Simulation summary

Calculations on MgIn₂Ga₂ (space group P4/mbm, no. 127) with PET-MAD-S 1.6 (machine-learned potential) yield a lowest q = 0 optical phonon frequency ν_opt (minus sign if imaginary) of 33.75 cm^-1. With DFT-r2SCAN, we obtain for Hf₆NiGa₂ (space group P6̄2m, no. 189) an unscreened free-electron (Drude) plasma energy of 3.93 eV, a lowest bare plasma energy over all polarisations of 2.04 eV, a lowest plasmon frequency of 16.73 eV, a solar absorptance of an opaque sample of 45 %, a visible transmittance T_vis at a film thickness of 10 nm of 22 % and a spectral width of the hyperbolic regime of 0.00 eV. Calculations on Sc₃MoN₅ (space group C2/m, no. 12) with DFT-r2SCAN yield a density ρ of 4.52 g cm⁻³, a decomposition energy ΔEd (compound minus competing phases) of 110 meV/atom and a cohesion energy of 6.13 eV per atom. With DFT-r2SCAN, we obtain for Ni₅S₄ (space group I4̄2m, no. 121) an electric field gradient (EFG) Vzz at sulfur nuclei of 4.64 ×10²¹ V/m², a sulfur electric field gradient (EFG) asymmetry parameter of 0.06, a S NQCC (absolute value) of 7.79 MHz and a highest nuclear quadrupole resonance frequency of sulfur of 3.90 MHz. Calculations on KGaAsH (space group P3m1, no. 156) with DFT-r2SCAN yield a hull distance of 0.0 meV/atom, a cohesion energy of 2.73 eV per atom and a density ρ of 3.62 g cm⁻³. Calculations on VW₅Mo₆ (space group Immm, no. 71) with DFT-r2SCAN yield an average QTAIM atomic volume of V of 10.6 Å³, an average QTAIM atomic volume of W of 16.6 Å³ and an average QTAIM atomic volume of Mo of 15.5 Å³. Calculations on Pd₂RhTe₄ (space group C2/m, no. 12) with DFT-r2SCAN yield a C46 of -3.3 GPa. Calculations on Ge substituting for Al in B2 cobalt aluminide (space group Pm3̄m, no. 221) (1 in 16) with BEEF-vdW yield an energy of substitution of 1.1 eV. Calculations on CsTiMoO4(AsO4) (space group P3) with DFT-r2SCAN yield a mean atomic volume of 18 A^3/atom. Calculations on Li migration by the interstitial mechanism in YOF (space group R-3m) (rhombohedral, charge +1) with DFT-r2SCAN (remark: The lowest form's or the saddle's largest moves, in the smaller cell and then in HSE06, add up to over 0.8 Å, so HSE06's value is less sure) yield a migration energy in the (0 0 1) plane of 1.99 eV and an upper bound on the 3D migration barrier of 2.08 eV. With DFT-r2SCAN, we obtain for SrMg₂Ga (space group Cmcm, no. 63) a spectral width of the hyperbolic regime of 0.00 eV and a mean imaginary part of the interband dielectric function from 800 to 2500 nm of 23. Calculations on Hf₂ZrNi₄As₄ (space group Pm, no. 6) (at 600 K) with DFT-r2SCAN yield a median mean free path Λ of thermal energy carriers of 20 nm, a median group velocity of heat-carrying phonons of 2.5 km s⁻¹ and a κ-weighted median phonon relaxation time of 7.0 ps. Calculations on LiCuInF₆ (space group P4₂nm, no. 102) with DFT-r2SCAN yield a ΔHf of -2.6 eV per atom. Calculations on Tl₂Ag₂ZrSe₄ (space group C2/m, no. 12) with r2SCAN+rVV10 yield a calculated bandgap of 0.6 eV. Calculations on Si₄C₃Ge (space group P4̄3m, no. 215) (at 8 GPa) with DFT-PBEsol yield a calculated bandgap of 0.0 eV. Calculations on ordered Ba₀.₈Ca₀.₂Zn (space group P4/mmm, no. 123) with DFT-r2SCAN yield a reflectance at 450 nm of 62 %, a reflectance at 550 nm of 58 %, a reflectance at 633 nm of 55 % and a reflectance at 650 nm of 55 %. Calculations on hole transport in K₂Sn(NH₂)₆ (space group R3̄, no. 148) with HSE06 with spin–orbit coupling (remark: The holes are so heavy that they may hop rather than move in bands, which the calculation assumes) yield a thermopower at 300 K for a doping level of 1e+18 cm⁻³ of 777 μV K⁻¹, a thermopower at 300 K for a doping level of 1e+19 cm⁻³ of 578 μV K⁻¹, a thermopower at 300 K for a doping level of 1e+20 cm⁻³ of 380 μV K⁻¹ and a thermopower at 300 K for a doping level of 1e+21 cm⁻³ of 184 μV K⁻¹. With DFT-HSE06, we obtain for ordered In₀.₅Al₀.₅N (space group Pna2₁, no. 33) a ΔHf of -0.7 eV per atom. Calculations on Mg2SbN3 (space group C2/c) with SG4 yield a mean atomic volume of 13 A^3/atom. With DFT-r2SCAN, we obtain for Sr₂Cu₅F₁₄ (space group C2/c, no. 15) a C11 of 102 GPa, a C12 of 64.1 GPa, a C13 of 35.1 GPa, a C22 of 129 GPa, a C23 of 54.2 GPa and a C33 of 93.6 GPa. Calculations on monoclinic SrBiO₃ with DFT-r2SCAN yield a hull distance of 0.0 meV/atom, a cohesion energy of 4.52 eV per atom, a density ρ of 7.39 g cm⁻³ and a ΔEf with SOC of -1.898 eV per atom. Calculations on P substituting for Se in Ge₄Se₉ (space group Pca2₁, no. 29) (site 4a at 0.18 0.54 0.81, in the growth that favours it most) with r2SCAN+rVV10 with HSE06 band edges yield a defect formation energy of the +1 charge state for EF at the valence band edge of 0.77 eV, a defect formation energy of the 0 charge state for EF at the valence band edge of 1.56 eV and a defect formation energy of the -1 charge state for EF at the valence band edge of 2.44 eV. With DFT-r2SCAN, we obtain for Ga₂SiF₆ (space group Pnnm, no. 58) a bulk elastic modulus of 14 GPa. With DFT-r2SCAN, we obtain for calcium zinc oxysulfide (space group P6₃mc, no. 186) (+1.5% uniaxial strain along [11-20]) a lowest q = 0 optical phonon frequency ν_opt (minus sign if imaginary) of 68.13 cm^-1, a mean electronic dielectric constant ε∞ of 4.442 and a direction-averaged n(0) of 2.108.